Calculated properties

DFT-r2SCAN run on LaRh2In (P4/mmm, tetragonal) finished: principal EFG component Vzz at the La site = 12.8 ×10²¹ V/m², quadrupole asymmetry parameter for lanthanum = 0.00, La NQCC (absolute value) = 63.9 MHz, position of the highest-frequency peak in the lanthanum NQR spectrum = 13.7 MHz, principal EFG component Vzz at the Rh site = -5.58 ×10²¹ V/m², quadrupole asymmetry parameter for rhodium = 0.78
DFT-r2SCAN run on Sc3Pd2Si4 (C2/m, monoclinic) finished: principal EFG component Vzz at the Pd site = -4.30 ×10²¹ V/m², quadrupole asymmetry parameter for palladium = 0.65, Pd NQCC (absolute value) = 68.7 MHz, position of the highest-frequency peak in the palladium NQR spectrum = 19.2 MHz
DFT-r2SCAN run on CaNiGa3 (Cmcm, orthorhombic) finished: principal EFG component Vzz at the Ca site = -0.88 ×10²¹ V/m², quadrupole asymmetry parameter for calcium = 0.11, Ca NQCC (absolute value) = 0.864 MHz, position of the highest-frequency peak in the calcium NQR spectrum = 0.185 MHz, principal EFG component Vzz at the Ni site = -1.67 ×10²¹ V/m², quadrupole asymmetry parameter for nickel = 0.62
DFT-r2SCAN run on Ce2PtGa (Amm2, orthorhombic) finished: principal EFG component Vzz at the Ga site = -1.49 ×10²¹ V/m², Ga NQCC (absolute value) = 6.17 MHz, position of the highest-frequency peak in the gallium NQR spectrum = 3.14 MHz